Computed values

When Cs2WO3 (P-62c, #190) is calculated with DFT-HSE06, the calculated Eg^dir is 3.567 eV.

When RbHS (R3m, #160) is calculated with DFT-HSE06, the calculated Eg^dir is 4.217 eV.

When Cd2SSe (I41/amd, #141) (external pressure of 2 GPa) is calculated with N12-SX, the calculated Eg^dir is 1.501 eV.

When CsGaTe2 (C2/c, #15) is calculated with DFT-HSE06, the calculated Eg^dir is 2.345 eV.

When TiSiC2 (R3m, #160) (+1% strain applied along the [0001] axis) is calculated with SOGGA, the calculated Eg^dir is 1.333 eV.

We ran DSH on BiN9 (R-3, #148) and found that its calculated Eg^dir is 4.734 eV.

When BaScF5 (P4/mmm, #123) is calculated with DFT-PBEsol, the calculated Eg^dir is 5.255 eV.

When a Cd4HgSSe4(100) slab (Imm2, #44) (film 8.6 angstroms in thickness) is calculated with BLYP, the calculated Eg^dir is 1.361 eV.